Crystal & Space group & Functional & Result \\
\hline
AgPtTh & No. 187 & r²SCAN & volume of the unit cell (Z = 1) 66.87 Å³ \\
hexagonal Be3N2 & - & PET-OMAD-S (machine-learned potential) & unit-cell volume 67.81 Å³; number of atoms in the cell 10 \\
HgCd2S2Se & No. 1 & HSE & cell volume V (12 atoms) 287.3 Å³; volume per atom 23.94 Å³ \\
RhNb8 & No. 139 & r²SCAN+rVV10 & unit cell volume (Z = 2) 311.7 Å³ \\